At the PBEsol+DMFT level, orthorhombic TaMoCuPt [Pmmm] shows an electronic specific heat coefficient of 11.108 mJ/(mol K²). At the DFT-r2SCAN level, orthorhombic Sc<sub>2</sub>VC<sub>3</sub> [Pbam] shows a convex hull distance ΔE<sub>hull</sub> of 3 meV atom⁻¹, a cohesive energy of 6.56 eV atom⁻¹, a N(E<sub>F</sub>) of 0.40 per eV per atom, a bare linear specific-heat coefficient γ<sub>b</sub> of 5.70 mJ/(mol K²) and a mass per unit volume of 4.29 g/cc.